Simulation summary

compound  symmetry  system  method  result  experiment
Li5(CN2)N  P-6m2  -  DFT-HSE06  calculated smallest direct gap 3.74 eV  -
EuMgAsF  P4/nmm  -  DFT-r2SCAN  volume per atom 20.2 Å³/atom  -
6H-SiC  P63mc  +0.8% [0001] uniaxial strain  DFT-PBEsol  strain energy per atom 1.084 meV/atom; σ_uniaxial (tensile > 0) 4.226 GPa  -
lanthanum gallium bromide (La3GaBr3)  Pm-3m  -  DFT-PBE  total magnetic moment per atom 0.00 Bohr magnetons per atom  -
CoNiBe3  P4/mmm  -  DFT-r2SCAN  volumetric mass density 5.70 g/cc; energy above the convex hull of competing phases 18 meV/atom; cohesive energy (E_coh) 4.46 eV atom⁻¹; DOS(E_F) 0.27 per eV per atom  -
lithium cadmium iodide (LiCdI3)  Pm  -  DFT-HSE06  calculated smallest direct gap 3.22 eV  -
TlBiO2  C2/c  -  r2SCAN+rVV10  energy above the convex hull of competing phases 31 meV/atom  -
ordered In0.5Al0.5N  R-3m  -  DFT (LDA)  calculated min. direct gap 2.360 eV  In0.5Al0.5N (alloy, wurtzite, P63mc): optical gap = 2.56 eV (film, sputtered on sapphire, degenerate n-type 10^20-10^21 cm-3, Burstein-Moss shifted)
strontium bismuth oxide (SrBi2O6)  P-31m  -  r2SCAN, with faces that PET-OMat relaxed and DFT didn't  nanoparticle formation energy at a size of 5 nm, from slabs relaxed only with a machine-learned interatomic potential -1.409 eV atom⁻¹  -
thallium cadmium chloride (Tl2CdCl4)  I4/mmm  -  HSE06@PBE  calculated min. direct gap 3.985 eV  -
Na2AlBS4  I-4  -  r2SCAN+rVV10  total magnetic moment per atom 0.00 Bohr magnetons per atom  -
ordered Sn0.5Ge0.5Se2  P2/m  isolated sheet, layer count 2  PBE+D3(BJ)  cleaving energy 0.38 J m-2  -